LaAgAsO (space group #129) by DFT (r2SCAN) -> real dielectric function ε_1(633 nm) 4.4, optical dielectric constant (imaginary part, 633 nm) 1.8
Y2RuIr3P4 (space group P-4m2) by DFT (r2SCAN) -> V_zz at the Y nucleus -0.35 ×10²¹ V/m², EFG asymmetry parameter η at the Y site 0.54, V_zz at the Ru nucleus -4.92 ×10²¹ V/m², EFG asymmetry parameter η at the Ru site 0.00, Ru quadrupolar coupling constant C_Q (absolute value) 54.7 MHz, highest ν_NQR(Ru) 16.4 MHz
La3CoSn2 (space group #62) by DFT (r2SCAN) -> average Bader volume per La atom 26.7 Å^3, average Bader volume per Co atom 21.6 Å^3, average Bader volume per Sn atom 39.2 Å^3
Li4CuCo5O12 (space group C2/m) by r2SCAN+U -> calculated bandgap energy 0.35 eV
LaAsO4 (space group I41/amd) by DFT (r2SCAN) -> mean atomic volume 15.0 A^3/atom
SrNiO3 (space group #221) by DFT (r2SCAN) -> volumetric mass density 5.89 g/cc, formation energy with respect to competing phases 211 meV atom⁻¹, cohesion energy 4.74 eV atom⁻¹, total density of states (TDOS) at E_F 0.84 per eV per atom
MgAgAs-type LuPtSb by DFT (r2SCAN) -> shear modulus G 56 GPa, Young's modulus 145 GPa
Ba3Rh(CN)3 (space group P63/m) by r2SCAN + SOC (remark: The undoped crystal's own electrons and holes change the coefficient by 10 μV/K or more up to 10¹⁹ per cm³ at 600 K and up to 10²⁰ at 900 K, and the second set's often at heavier doping and lower temperature too. Those values, of which some even have their sign reversed, hang on the gap, and on giving electrons and holes the same relaxation time. r2SCAN usually makes a gap too narrow. HSE06 gives these bands a gap of 0.97 eV) -> intrinsic S at 300 K -322 μV K⁻¹, intrinsic S at 600 K -176 μV K⁻¹, intrinsic S at 900 K -134 μV K⁻¹